Q: What does r²SCAN, from the Fermi surface give for Ta<sub>2</sub>O<sub>3</sub>F<sub>3</sub> in No. 199?
A: The mean plasma frequency is 2.33 eV.

Task: estimate the r²SCAN+rVV10, from the Fermi surface result for Hf<sub>2</sub>Te<sub>3</sub> in No. 194.
Answer: mean plasma frequency 1.57 eV

Q: What does r²SCAN, from the Fermi surface give for NdRhSn in No. 189?
A: The mean plasma frequency is 2.90 eV.

Q: What does r²SCAN, from the Fermi surface give for Sr<sub>3</sub>LaTi<sub>4</sub>N<sub>8</sub> in No. 25?
A: The mean plasma frequency is 1.72 eV.

Task: estimate the r²SCAN+rVV10, from the Fermi surface result for BiSnSe<sub>2</sub> in No. 123.
Answer: mean plasma frequency 5.44 eV

Q: What does r²SCAN+rVV10, from the Fermi surface give for K<sub>4</sub>Pd in No. 63?
A: The mean plasma frequency is 3.01 eV.

Q: What does r²SCAN+rVV10, from the Fermi surface give for HgCd<sub>2</sub> in No. 194?
A: The mean plasma frequency is 7.34 eV.

Task: estimate the r²SCAN, from the Fermi surface result for Ti<sub>4</sub>Ru<sub>3</sub> in No. 139.
Answer: mean plasma frequency 3.94 eV

Task: estimate the r²SCAN, from the Fermi surface result for Ta3Al in Pm-3n.
Answer: mean plasma frequency 4.60 eV